BaMoAsO6 (space group P312)
functional: DFT-HSE06
calculated band gap: 2.20 eV

BiCa2I (space group P3m1, No. 156)
functional: PET-OMat-S+D3(BJ) (machine-learned potential)
remark: without LO-TO splitting
highest-frequency Γ mode without LO–TO splitting: 209 cm⁻¹

BaTeO3 (space group P21/c)
functional: DFT-r2SCAN
ε(0): 9.4
measured: BaTeO3 (phase not stated): static permittivity 10 (ceramic, microwave frequency)

ZrBaGe3O9 (space group P-6c2, No. 188)
functional: DFT-r2SCAN
formation energy from the elements: -2.48 eV atom⁻¹